First-principles data

crystal; space group; method; result
CdZn5S4Te2; P3m1, no. 156; DFT (r2SCAN); "softest optical mode frequency at q = 0 (negative if unstable) 22.81 1/cm; mean κ_lat (T = 300 K) 3.191 W m⁻¹ K⁻¹; 300 K lattice thermal conductivity (LTC) transverse to the c axis 3.924 W m⁻¹ K⁻¹; directionally averaged lattice thermal conductivity at 300 K without isotope scattering 3.263 W m⁻¹ K⁻¹"
ordered HgSe0.5Te0.5; I-42d, no. 122; DFT (PBEsol); softest optical mode frequency at q = 0 (negative if unstable) 18.30 1/cm